{"compound": "In2S3", "space_group": "Cc", "method": "HSE06 hybrid DFT", "calculated smallest valence-to-conduction band separation at the same k-point [eV]": 2.13, "calculated energy gap including spin-orbit interaction [eV]": 2.13, "measured": "In2S3 (β, I41/amd): smallest direct gap = 2.0 eV (300 K, optical), band gap = 2.1 eV (indirect)"}
{"compound": "Pd3Se8Ta2", "space_group": "Pbam", "system": "Ni_Ta center, at the chemical potential limit most favorable to the defect", "method": "r2SCAN with HSE06 band edges", "charge-state -1 formation energy (EF at the VB maximum) [eV]": 2.71, "charge-state -2 formation energy (EF at the VB maximum) [eV]": 3.98, "charge-state -3 formation energy (EF at the VB maximum) [eV]": 5.42}